{"compound": "Be3HgS4", "space_group": "P-43m", "method": "PBE0", "unit-cell volume [Å³]": 135.2, "number of formula units Z": 1, "volume per atom [Å³]": 16.90}